Calculated properties

At the r2SCAN+rVV10 level, an electron trapped by its own lattice distortion in orthorhombic lead bromide iodide (PbIBr) in No. 62 shows a polaron binding energy of 0.10 eV, a level position below the CBM of 1.31 eV and a lattice distortion energy of 1.21 eV.
According to r²SCAN, tetragonal ordered Hf0.25Zr0.75O2 in No. 121 has an energy separation ΔE to the next valence band of 0.00 eV.
According to r2SCAN+rVV10, monoclinic C18H16O2 in No. 14 has an energy separation ΔE to the next valence band of 0.00 eV.
At the r2SCAN+SOC level, electron transport in monoclinic ordered Ba0.5Sr0.5Hf0.5Zr0.5O3 in No. 4 shows a maximum power factor divided by relaxation time at 300 K of 11 ×10¹⁰ W/(m K² s), a maximum power factor divided by relaxation time at 600 K of 37 ×10¹⁰ W/(m K² s) and a maximum power factor divided by relaxation time at 900 K of 70 ×10¹⁰ W/(m K² s).